Within r2SCAN meta-GGA, Na2ZnSn2S6 (space group Fdd2) is found to have a cohesive energy of 3.39 eV per atom.

titanium dibromide (space group P-3m1) was studied in r2SCAN+rVV10, where its cohesive energy equals 3.99 eV per atom.

Within r2SCAN meta-GGA, B2 HfRu (space group Pm-3m) is found to have a cohesive energy of 7.19 eV per atom.

BaV6O11 (space group P63/mmc) was studied in r2SCAN meta-GGA, where its cohesive energy equals 6.17 eV per atom.

Within r2SCAN meta-GGA, zirconium disilicide (space group Cmcm) is found to have a cohesive energy of 5.67 eV per atom.

Within r2SCAN+rVV10, orthorhombic bismuth niobate is found to have a cohesive energy of 5.81 eV per atom.

Within r2SCAN meta-GGA, akimotoite (magnesium metasilicate) is found to have a cohesive energy of 5.94 eV per atom.